Computed values

Formula & Symmetry & System & Method & Remark & Result \\
\hline
YZn$_{10}$Ga$_{2}$ & Fmmm, #69 & - & r²SCAN & - & E$_{form}$ -0.16 eV per atom \\
KPdCmO3 & C2/m & - & r²SCAN & - & E_above_hull 0.0 meV atom⁻¹; atomization energy per atom 4.96 eV per atom; crystal density 7.90 g/cm³; net magnetisation 0.00 μB per formula unit; formation energy with SOC -2.076 eV per atom \\
Ce2GeCl2 & P-3m1 & - & r2SCAN+rVV10 & - & μ$_{0M}$ 0.16 T \\
Au1 Ba6 N1 Pt2 & R3, #146 & - & r²SCAN & - & shear modulus 10.4 GPa; elastic modulus 27.8 GPa; ν 0.34; crystal density 6.44 g/cm³; hydrostatic bulk modulus 29.4 GPa; universal anisotropy factor A$_{U}$ 0.68 \\
Tl$_{2}$BiAsTe$_{4}$ & P2/m, #10 & - & r2SCAN+rVV10 & - & mean net atomic charge of Tl from Bader analysis 0.43 e; mean net atomic charge of Bi from Bader analysis 0.79 e; mean net atomic charge of As from Bader analysis 0.29 e; mean net atomic charge of Te from Bader analysis -0.48 e \\
Pd$_{3}$In$_{2}$ & P-3m1, #164 & - & HSE12 & - & density of states within about 0.2 eV of the Fermi energy 0.386 states/eV per atom \\
LaRu$_{2}$Al$_{10}$ & Cmcm, #63 & - & r²SCAN & - & volume per atom 16.5 Å^3/atom \\
ScTiN2 & P4/mmm & - & r²SCAN & - & C$_{abs}$/V of a small sphere in water (400–700 nm) 17 μm²/μm³; C$_{abs}$/V of a small sphere in water (700–1350 nm) 24 μm²/μm³ \\
CaCoF$_{5}$ & C2/m, #12 & - & HSE06 & - & calculated minimum direct energy gap 4.56 eV \\
NaIrH$_{2}$Cl$_{8}$ & C2/m, #12 & - & r2SCAN+rVV10 & - & volume per atom 22.1 Å^3/atom \\
CdBeSe$_{2}$ & Pna2$_{1}$, #33 & (100) face & r²SCAN & - & γ$_{surf}$ 0.38 J/m² \\
CrGeSe$_{3}$ & R-3, #148 & temp. 300 K & r2SCAN+rVV10 & - & κ$_{lat}$ 14 W m⁻¹ K⁻¹; lattice thermal conductivity κ$_{l}$ in the absence of isotopic disorder 14 W m⁻¹ K⁻¹; phonon thermal conductivity for a grain size of 100 nm 5.9 W m⁻¹ K⁻¹; phonon thermal diffusivity 7.9 mm²/s; isochoric heat capacity Cv 1.72 MJ/(m³ K); heat-capacity-weighted anharmonic linewidth (% of frequency) 0.67 \\
Cs2Rb2CdP2 & R-3m & - & r2SCAN+rVV10 & - & energy separation between the two highest valence bands 0.30 eV \\
SrPb5Te6 & C2/m & - & MACE-MPA-0 (machine-learned potential) & without LO-TO splitting & highest-frequency Γ mode without LO–TO splitting 113 cm^-1 \\
Mg$_{3}$Ag$_{12}$Al & P4/mmm, #123 & - & r²SCAN & - & silver 4d density of states at the Fermi energy per eV per silver atom 0.039; aluminum 3p density of states at the Fermi energy per eV per aluminum atom 0.60 \\
MgCd$_{4}$Te$_{5}$ & I-4m2, #119 & - & r2SCAN+rVV10 & - & maximum phonon frequency 281 cm^-1; highest longitudinal-optic mode frequency at the Brillouin zone centre 281 cm^-1 \\